Simulation summary

r²SCAN gives CrMnPtZn in F-43m a λ_dip (reflectance) of 410 nm and a reflectance at the dip of 39 %.
r²SCAN gives Au2Ca2Mg3 in C2/m an unscreened Drude plasma frequency ħω_p of 4.67 eV, a minimum Drude plasma frequency over polarization directions of 3.72 eV, a lowest plasmon energy ħω_pl of 8.99 eV, a plasmonic quality factor −ε_1/ε_2 at 633 nm of 1.2, a solar absorptance at zero transmittance of 25 % and a luminous transmittance of a 10 nm thick film of 35 %.
r²SCAN gives Al on Ga's site next to Cd on Ga's site in wurtzite GaN in P63mc a pairing energy for (Al_Ga–Cd_Ga)[0] from Al_Ga[0] + Cd_Ga[0] (energy released on pairing) of 0.04 eV and a pairing energy for (Al_Ga–Cd_Ga)[-] from Al_Ga[0] + Cd_Ga[-] (energy released on pairing) of 0.05 eV.
r²SCAN+rVV10 with HSE06 band edges gives the YCuS2(100) [Pnma]/TaON(111) [P2_1/c] heterojunction a valence-band offset (YCuS2 minus TaON) of 1.61 eV and a conduction-band offset (YCuS2 minus TaON) of 1.18 eV.
r²SCAN predicts that Co5Ni6Rh in Cmmm has a nearest-neighbour Co–Co distance of 2.38 Å, a nearest-neighbour Ni–Ni distance of 2.44 Å and a shortest Co–Rh bond length of 2.50 Å.
Boltzmann equation in the hybrid HSE06 predicts that O6Pb2Pt in Pnnm (temperature: 300) has an average lattice thermal conductivity at room temperature from the Boltzmann transport equation (HSE06) of 14.61 W m⁻¹ K⁻¹, a LTC in the most thermally resistive direction at room temperature from the phonon Boltzmann equation at the HSE06 level of 8.80 W m⁻¹ K⁻¹, a HSE06 Boltzmann-transport lattice thermal conductivity anisotropy (highest/lowest direction) at room temperature of 2.43, a mean relative phonon linewidth at room temperature (BTE, HSE06) of 1.10 % and a relative coherence contribution to the lattice thermal conductivity at room temperature (BTE, HSE06) of 1.00 %.
AM05 gives a neutral Cl-site vacancy in CaCl2H12O6 in P321 (42-atom supercell, referenced to the pure elements) an E_form of 4.43 eV.
r²SCAN+rVV10 predicts that AgBSe2(01-1) surface in P-1 (outermost layer Se, subsurface Ag) has a computed energy gap at the surface of 1.12 eV.
r²SCAN+U predicts that Li2VBr4 in Cmmm has an effective electron mass in the c direction of 1.4 m_0, an a-axis electron effective mass of 2.1 m_0 and an electron effective mass along b of 23 m_0.
r²SCAN with HSE06 band edges gives a C substitutional on O in beta-MgO4S (Wyckoff 8d, x = 0.12, y = 0.07, z = 0.34) a luminescence band width at room temperature for capture of an electron by the defect with charge +1 of 0.91 eV.
r²SCAN gives InScZn in P6_3/mmc a principal EFG component V_zz at the Zn site of 3.38 ×10²¹ V/m², an EFG asymmetry parameter η at the Zn site of 0.03, a magnitude of e²qQ/h at the Zn site of 9.97 MHz, a position of the highest-frequency peak in the zinc NQR spectrum of 2.99 MHz, a principal EFG component V_zz at the In site of 12.4 ×10²¹ V/m² and an EFG asymmetry parameter η at the In site of 0.01.
the RPA on the volume (on r²SCAN's orbitals) predicts that Ba2NiThO6 in Fm-3m has a V_0 (RPA) of 14.51 Å³ per atom.
G₀W₀@r²SCAN predicts that B6BrCs2KO10 in Cm has a computed direct–fundamental quasiparticle gap difference (G₀W₀, electron–hole interaction neglected) of 0.00 eV.
r²SCAN+U shifted to the HSE06 gap predicts that FeMo2O8Rb in P-3 has a direct-transition absorption onset at α = 1 × 10⁴ cm⁻¹ of 4.07 eV, a computed onset energy in excess of the band gap E_g of 0.12 eV, a direct-transition absorption onset at α = 10 × 10⁴ cm⁻¹ of 4.36 eV, a linear absorption coefficient (direct transitions, 589 nm) of 0.00 per μm and an ideal solar conversion efficiency of a 0.5 micron thick PV cell without phonon-assisted absorption of 0.0 %.
GGA-PBEsol gives BaYNaTe3 in Cmcm a mass density of 5.360 g/cm³, a mean nearest-neighbour (NN) spacing of 3.001 Å, a lattice constant a of 4.620 Å, a unit cell dimension b of 14.90 Å, a cell parameter along the c axis of 11.38 Å and an avg. NN distance at the Na site (4 neighbors) of 2.869 Å.
GGA-PBEsol predicts that Nb2VAu2 in I4/mmm has an E_form of -0.14 eV per atom.
SOGGA11 gives SrMg2P2 in I4/mmm a C44 of 0.18 GPa.
r²SCAN+rVV10 predicts that Ta2Se3(10-1) [P2_1/m] on AgTaF6(001) [P4_2/mcm] has a smallest cross-interface atomic separation of 2.50 Å and a dipole-induced potential shift at the interface of -0.0783 eV.
r²SCAN+rVV10 predicts that S3Ta in P2_1/m has a plasma frequency of 5.09 eV, a root-mean-square Fermi velocity of 9.02 ×10⁵ m/s, a product of electrical resistivity ρ and carrier mean free path λ of 19.4 ×10⁻¹⁶ Ω m², a minimum plasma frequency of 1.31 eV, a maximum plasma frequency of 8.06 eV and a ρλ product along the best axis of 9.17 ×10⁻¹⁶ Ω m².
HSE06 predicts that Co3Na3NiO8 in R-3m has a computed band gap of 2.62 eV.
r²SCAN+rVV10 with HSE06 band edges gives the CaMoO4(001) [I4_1/a]/Cu2ZnSnS4(001) [I-4] heterojunction, lattice match 2 a valence-band offset (CaMoO4 minus Cu2ZnSnS4) of -3.41 eV and a conduction-band offset (CaMoO4 minus Cu2ZnSnS4) of 0.0809 eV.
r²SCAN predicts that AgAl7La2 in P4mm has a density of electronic states at ε_F of 0.24 per eV per atom.
r²SCAN predicts that Ba8La in I4/mmm has a lattice constant a of 12.99 Å and a cell parameter along the c axis of 6.529 Å.
r²SCAN gives H4K2Pd in I4/mmm a √⟨u²⟩ per Cartesian component for K at 0 K of 0.068 Å, a √⟨u²⟩ per Cartesian component for Pd at 0 K of 0.048 Å and a √⟨u²⟩ per Cartesian component for H at 0 K of 0.154 Å.